Calculated properties

Compound, Space group, Functional, Result
cubic WNaO3, -, r2SCAN, least plasma energy over polarisations 5.40 eV; ratio of the second-greatest to the greatest of the three principal plasma energies 1; share of sunlight that a flat surface absorbs 23 %; transmittance of daylight through a film 200 nm thick 3 %; plasmonic quality −ε1/ε2 at 555 nm 6.29; reflectance at 555 nm 86 %
WNaN2, "P63/mmc, hexagonal", r2SCAN, least plasma energy over polarisations 0.97 eV; ratio of the second-greatest to the greatest of the three principal plasma energies 1; share of sunlight that a flat surface absorbs 67 %; transmittance of daylight through a film 10 nm thick 85 %; plasmonic quality −ε1/ε2 at 633 nm 0.00; reflectance at 633 nm 11 %